Computed values

K2Ga3Se4 [P-6m2] by r²SCAN+rVV10 → cell volume V (18 atoms) 491.4 Å³
Na5KS6 [Amm2, orthorhombic] by DFT (LDA) → unit-cell volume (Z = 2) 528.2 Å³
ZrTiSi2 [Pmn21] by DFT-PBEsol → cell volume 127.4 Å³, number of formula units Z 2, volume per atom 15.93 Å³
Zn3RuCdCa [R3m, rhombohedral] by PET-OMAD-S (machine-learned potential) → volume of the conventional unit cell (hexagonal axes) 301.4 Å³, number of formula units Z 3
FeTe [Fm-3m] by CHGNet 0.3.0 (machine-learned potential) (remark: not the ground state) → volume of the unit cell 150.9 Å³, number of atoms in the cell 8
Ge2SiO6 [P4_2/mnm, tetragonal] by hybrid DFT (HSE06) → conventional cell volume 157.3 Å³, number of formula units Z 2, volume per atom 8.740 Å³
Al2Ag2Ca [P4/nmm, tetragonal] by DFT-PBEsol → volume of the unit cell (10 atoms) 201.9 Å³
Sb2PCl [P3m1, trigonal] by rev-vdW-DF2 → unit cell volume 312.3 Å³, number of formula units Z 3
BaRhCoAs2 [F222] by DFT-PBEsol → unit-cell volume 394.2 Å³, number of atoms in the cell 20
Al9NiRu2Ta4 [P4mm, tetragonal] by r²SCAN+SOC → unit cell volume (Z = 1) 241.8 Å³, volume per atom 15.11 Å³
Ba2GeP2 [P2_1/c, monoclinic] by r²SCAN+rVV10 → unit cell volume (20 atoms) 588.0 Å³, volume per atom 29.40 Å³
layered hexagonal aluminum nitride by DFT-PBE → conventional cell volume 40.05 Å³, number of formula units Z 2
TiP-type HfAs by LAK → volume of the unit cell 161.5 Å³, number of atoms in the cell 8
Al2Fe3N3 [P-3m1, trigonal] by DFT (r2SCAN) → unit cell volume 85.12 Å³, number of formula units Z 1
AlB2-type ZrB2 [P6/mmm] by optB86b-vdW → unit cell volume (Z = 1) 30.71 Å³
rock-salt TiN [Fm-3m] by DFT-PBEsol → cell volume V 74.33 Å³, number of atoms in the cell 8
SnCd2SiAs4 [I-4, tetragonal] by hybrid DFT (HSE06) → unit cell volume 416.9 Å³, number of atoms in the cell 16, volume per atom 26.05 Å³
PtIn2 [I4/mcm] by DFT-PBEsol → unit-cell volume (Z = 4) 240.7 Å³
GaInYN3 [C2/m, monoclinic] by DFT-PBE → volume of the conventional unit cell (24 atoms) 309.7 Å³, volume per atom 12.90 Å³
MnRuP [P4/nmm] by DFT (r2SCAN) → unit cell volume 87.30 Å³, number of formula units Z 2
sodium orthoniobate [C2/m, monoclinic] by r²SCAN+rVV10 → volume of the unit cell 451.2 Å³, number of atoms in the cell 32
Sr4N2HI [R-3m] by DFT (r2SCAN) → unit-cell volume (hexagonal axes) 560.9 Å³, number of atoms in the cell 24
CdMgO2 [R-3m, rhombohedral] by hybrid DFT (HSE06) → cell volume V (hexagonal axes) 133.9 Å³, number of formula units Z 3, volume per atom 11.16 Å³
Fe5Co3 [Pmm2, orthorhombic] by hybrid DFT (HSE06) → unit cell volume (8 atoms) 99.46 Å³, volume per atom 12.43 Å³